1. Sc3CrAl3Ge2 [P-62m, hexagonal]: DFT (r2SCAN) unit cell volume 158.8 Å³, number of formula units Z 1
2. MgNi3S4 [P-43m, cubic]: DFT-LDA unit cell volume (Z = 1) 126.1 Å³, volume per atom 15.76 Å³
3. TlTiHF6 [P1, triclinic]: DFT (r2SCAN) unit cell volume (9 atoms) 132.8 Å³, volume per atom 14.76 Å³
4. NiP2 [R-3]: DFT (r2SCAN) unit cell volume (hexagonal axes, Z = 9) 433.6 Å³, volume per atom 16.06 Å³
5. ZrWO4 [P2/c, monoclinic]: DFT (r2SCAN) unit cell volume 144.5 Å³, number of formula units Z 2, volume per atom 12.04 Å³
6. thortveitite-type Ca2As2O7 [C2/m]: DFT (r2SCAN) unit cell volume (Z = 2) 316.8 Å³
7. Sc2Ta6Be2C9 [R-3m, rhombohedral]: DFT (r2SCAN) unit cell volume (hexagonal axes, 57 atoms) 608.8 Å³
8. CoLi7 [Fm-3m, cubic]: PET-OMat-S (machine-learned potential) (remark: not the ground state) unit cell volume 517.8 Å³, number of atoms in the cell 32, volume per atom 16.18 Å³
9. MoWO5 [Fmm2, orthorhombic]: PET-OMAD-S (machine-learned potential) (remark: doubtful: it relaxed to a cell whose proportions differ from the given one's by over 8%) unit cell volume 459.5 Å³, number of atoms in the cell 28
10. Mg3Cd5SbN [P4mm, tetragonal]: DFT (r2SCAN) unit cell volume 764.4 Å³, number of formula units Z 4
11. NbPSe3 [R-3, rhombohedral]: DFT (r2SCAN) unit cell volume (hexagonal axes, 30 atoms) 699.6 Å³
12. SnGe4Pb [I-4m2, tetragonal]: DFT (r2SCAN) unit cell volume 332.8 Å³, number of atoms in the cell 12
13. CF4 [C2/c, monoclinic]: r2SCAN+rVV10+SOC unit cell volume 237.6 Å³, number of atoms in the cell 20, volume per atom 11.88 Å³
14. GaSe3S3Cl3 [P-1, triclinic]: r2SCAN+D4 unit cell volume (Z = 2) 588.6 Å³, volume per atom 29.43 Å³
15. KCuNbN2 [P-4m2, tetragonal]: DFT (PBEsol) unit cell volume 83.76 Å³, number of atoms in the cell 5
16. Na2Cd2PSb [R3m]: DFT (r2SCAN) unit cell volume (hexagonal axes) 444.5 Å³, number of formula units Z 3
17. V3Mn2Fe [P4/mmm, tetragonal]: DFT (r2SCAN) (remark: doubtful) unit cell volume 79.60 Å³, number of atoms in the cell 6
18. Cd3ZnSe3Te [Pmm2, orthorhombic]: vdW-DF unit cell volume (8 atoms) 253.4 Å³, volume per atom 31.68 Å³
19. Mg7In2 [P-31m, trigonal]: MACE-MPA-0 (machine-learned potential) unit cell volume (Z = 1) 210.7 Å³, volume per atom 23.41 Å³
20. Am4Pd3Au [Pmm2]: DFT (r2SCAN) unit cell volume 196.6 Å³, number of formula units Z 1
21. BaTiSi3O9 [P-6c2, hexagonal]: r2SCAN+D3 unit cell volume 372.4 Å³, number of formula units Z 2
22. In3As2P [I-4m2, tetragonal]: DFT-LDA unit cell volume (12 atoms) 317.1 Å³, volume per atom 26.42 Å³
23. HfCuNiAl [F-43m, cubic]: DFT (r2SCAN) unit cell volume 226.7 Å³, number of formula units Z 4
24. La4Cu2Ag5 [P2/m, monoclinic]: DFT (r2SCAN) unit cell volume 271.3 Å³, number of atoms in the cell 11